[r2SCAN meta-GGA] CaGa2Al4 (Cmmm): energy above hull = 61 meV/atom, cohesive energy = 3.39 eV/atom, states at Fermi level = 0.39 per eV per atom, unenhanced Sommerfeld coefficient = 6.37 mJ/(mol K²), density = 3.64 g/cm³
[PBEsol+DMFT] TaMoNiAl9 (R3), at 20 GPa: electronic heat capacity coefficient γ = 15.29 mJ/(mol K²)
[r2SCAN meta-GGA] CrSbS (#198): isochoric heat capacity (50 K) = 15.9 J/(mol K), isochoric heat capacity (100 K) = 40.5 J/(mol K), isochoric heat capacity (200 K) = 62.4 J/(mol K), isochoric heat capacity (298 K) = 68.7 J/(mol K), isochoric heat capacity (600 K) = 73.2 J/(mol K), isochoric heat capacity (1000 K) = 74.1 J/(mol K)
[PBEsol+DMFT] VPt8, film, in (110) orientation,, thickness ≈ 12 Å: electronic heat capacity coefficient γ = 24.876 mJ/(mol K²)